Within HSE06 hybrid DFT, Ba3Se4I2 (space group C2/c) is found to have a computed least direct gap of 2.71 eV, a computed band gap with spin-orbit coupling of 2.49 eV and a computed least direct gap with spin-orbit coupling of 2.67 eV.

CaHI2 (space group C2/m) was studied in HSE06 hybrid DFT, where its computed least direct gap equals 5.02 eV, its computed band gap with spin-orbit coupling equals 4.62 eV and its computed least direct gap with spin-orbit coupling equals 4.66 eV.

AuGeF6 (space group P-1) was studied in HSE06 hybrid DFT, where its computed least direct gap equals 3.22 eV and its computed band gap with spin-orbit coupling equals 3.03 eV.

Within GW (G₀W₀@r²SCAN), BaNi2O7Sn2 (space group I4/mmm) is found to have a computed least direct gap of 2.55 eV, a computed band gap with spin-orbit coupling of 2.46 eV, a quasiparticle weight at valence top of 0.70 and a quasiparticle weight at conduction bottom of 0.82.

Within r2SCAN meta-GGA, LiO4RhSn (space group Imma) is found to have a computed least direct gap of 1.83 eV and a computed band gap with spin-orbit coupling of 1.82 eV.

Within HSE06 hybrid DFT, CrCuFeS4 (space group P4122) is found to have a computed least direct gap of 0.60 eV.

CaO6SiTe (space group P312) was studied in r2SCAN meta-GGA, where its computed least direct gap equals 4.60 eV and its computed band gap with spin-orbit coupling equals 4.29 eV.

CsK2O5RbSb2 (space group Cm) was studied in HSE06 hybrid DFT, where its computed least direct gap equals 4.05 eV, its computed band gap with spin-orbit coupling equals 3.98 eV and its computed least direct gap with spin-orbit coupling equals 4.04 eV.